Computed values

Q: What does r²SCAN give for FeCo6Si3 (No. 11)?
A: The Fe 3d electron count per atom (filled states) is 6.6, the barycentre of the filled part of the Fe 3d band referenced to the Fermi energy is -3.76 eV, the Co 3d electron count per atom (filled states) is 7.9, the barycentre of the filled part of the Co 3d band referenced to the Fermi energy is -2.62 eV, the Si 3p electron count per atom (filled states) is 3.0 and the barycentre of the filled part of the Si 3p band referenced to the Fermi energy is -5.44 eV.

Q: What does r²SCAN give for Mg4In3Ga3 (I-43d)?
A: The absorption cross section per particle volume (C_abs/V) for a small sphere immersed in water, 400 to 700 nm is 6.0 μm²/μm³ and the absorption cross section per particle volume (C_abs/V) for a small sphere immersed in water, 700 to 1350 nm is 1.9 μm²/μm³.

Task: estimate the r2SCAN+rVV10 result for Cs2PtI2Br4 (No. 139).
Answer: I NQCC (absolute value) 1389 MHz, highest ν_NQR(I) 417 MHz, Vzz at the Br nucleus 55.7 ×10²¹ V/m², EFG asymmetry (Br) 0.06, Br NQCC (absolute value) 416 MHz and highest ν_NQR(Br) 208 MHz

Task: estimate the HSE06 result for MgCuTeF (No. 129).
Answer: bulk modulus 70 GPa